Simulation summary

Sr2IrC (strontium iridium carbide) (Immm, #71) by r2SCAN+rVV10 → layer strain when freed 0.4 %, layer spacing in the crystal 7.56 Å, shortest contact between layers 4.87 Å